DFT results

We ran r2SCAN meta-GGA on orthorhombic perovskite NdRhO3 and found that its distance to the next valence band is 0.17 eV. We ran r2SCAN meta-GGA on TbAl2Si2 in P-3m1 and found that its absorption of a small sphere in water (400 to 700 nm) is 12 μm²/μm³ and its absorption of a small sphere in water (700 to 1350 nm) is 6.9 μm²/μm³. We ran ωB97X on CuTlSe2 in P-4m2 and found that its calculated band gap is 3.4 eV. When Na3TeF in Pm-3m (+3.6% uniaxial strain along [111], other dimensions held) is calculated with r2SCAN meta-GGA, the lowest optical phonon at the zone centre (negative if imaginary) is 92.74 cm⁻¹, the mean electronic relative permittivity is 3.699, the long-wavelength refractive index (mean over directions) is 1.923 and the birefringence (extraordinary less ordinary index) is 0.023. When cubic PbTe(100) on top of hexagonal LaBr3(11-20) is calculated with r2SCAN+rVV10 with HSE06 band edges, the valence offset (film less substrate) is 3.11 eV and the conduction offset (film less substrate) is -0.913 eV. We ran r2SCAN+rVV10 on rhombohedral RbLuS2(10-14) on an orthorhombic Si2N2O(110) substrate and found that its work of separation is 1.14 J/m², its shortest distance across is 2.17 Å and its interface dipole is -1.79 eV. When CaPdPb in Pnma is calculated with r2SCAN meta-GGA, the bulk modulus is 65 GPa. When LaNi4Ge in Cmmm is calculated with r2SCAN meta-GGA, the bulk modulus is 143 GPa. We ran r2SCAN+rVV10 on monoclinic ZrO2(11-1) on a monoclinic LuTaO4(11-1) substrate, coincidence cell 2 and found that its work of separation is 2.04 J/m², its shortest distance across is 2.04 Å and its interface dipole is -0.764 eV. When antimony diffusing interstitially in InP (triply positive) is calculated with HSE06 hybrid DFT, the migration barrier (in all three dimensions) is 0.92 eV. When CaTiF6 in Fm-3m (+2% biaxial strain in the (001) plane, other dimensions held) is calculated with HSE06 hybrid DFT, the calculated band gap is 6.9 eV. When TlSnSbBr6 in P312 (-3.6% equibiaxial strain in (0001)) is calculated with HSE06 hybrid DFT, the volume is 39 Å³/atom. When TaPd9Ga2 in I4/mmm is calculated with DFT (PBEsol), the density of states within about 0.4 eV of the Fermi level is 0.459 states/eV per atom. When Cs3U2O6(AsO4) in C2/c is calculated with r2SCAN meta-GGA, the energy above hull is 0.0 meV/atom, the cohesive energy is 5.42 eV/atom, the density is 5.60 g/cm³ and the formation energy with spin-orbit coupling is -2.675 eV/atom. We ran r2SCAN+U on a (101)-oriented surface of Ba3Fe2O6 in I4/mmm (top layer FeO, then O) and found that its moment within spheres of topmost atoms (Fe) is 3.64 μB. We ran r2SCAN meta-GGA on Sc2FeSn2 in C2/m and found that its formation energy is -0.4 eV/atom. When AgSbOS in Pbcm is calculated with r2SCAN shifted to the HSE06 gap, the refractive index at 589 nm (along a) is 3.00, the refractive index at 589 nm (along b) is 2.97 and the refractive index at 589 nm (along c) is 3.37. When Y4Al2S in C2/m is calculated with r2SCAN meta-GGA, the largest spin moment within a sphere is 0.11 μB. When Be2NpI8 in C2/m is calculated with r2SCAN+rVV10, the field gradient Vzz (Be) is -0.33 ×10²¹ V/m², the field gradient's asymmetry (Be) is 0.15, the quadrupole coupling size (Be) is 0.423 MHz and the highest NQR line (Be) is 0.212 MHz. When Li2FeWO6 in P1 is calculated with r2SCAN+U, the nearest neighbours (Fe–O) is 1.80 Å, the nearest neighbours (W–O) is 1.82 Å and the nearest neighbours (Li–O) is 1.98 Å. We ran r2SCAN meta-GGA on La4Ge3S12 in R3c (at 300 K) and found that its cubic forces at classical thermal displacements percent of harmonic is 17, its four phonon percent of heat carrying phonons scattering is 21 and its tunnelling percent of conductivity is 42. We ran r2SCAN meta-GGA on Ba3InGa2O8 in C2/m and found that its field gradient Vzz (In) is 4.49 ×10²¹ V/m², its field gradient's asymmetry (In) is 0.89, its quadrupole coupling size (In) is 83.8 MHz, its highest NQR line (In) is 13.0 MHz, its field gradient Vzz (Ga) is -2.72 ×10²¹ V/m² and its field gradient's asymmetry (Ga) is 0.24. When free carriers (electrons) in Zr2TiSnO8 in P2 is calculated with r2SCAN + spin-orbit coupling, the highest power factor over relaxation time (300 K) is 18 ×10¹⁰ W/(m K² s), the highest power factor over relaxation time (600 K) is 30 ×10¹⁰ W/(m K² s) and the highest power factor over relaxation time (900 K) is 34 ×10¹⁰ W/(m K² s). We ran r2SCAN + spin-orbit coupling on holes in C10H14B2CdCl4N2O4 in P-1 and found that its Seebeck coefficient at 600 K (doping 1e+18 per cm³) is 750 μV/K, its Seebeck coefficient at 600 K (doping 1e+19 per cm³) is 552 μV/K, its Seebeck coefficient at 600 K (doping 1e+20 per cm³) is 353 μV/K and its Seebeck coefficient at 600 K (doping 1e+21 per cm³) is 149 μV/K.